crystal  functional  remark  out-of-plane electronic dielectric constant of the film
monoclinic Al$_2$O$_3$(100)/hexagonal WC(10$\bar{1}$0) interface  r2SCAN+rVV10  this method missed its lab check  3.02
P42/nmc ZrO2(001) on P4/mmm TiAl(110)  r2SCAN+rVV10  this method missed its lab check  4.72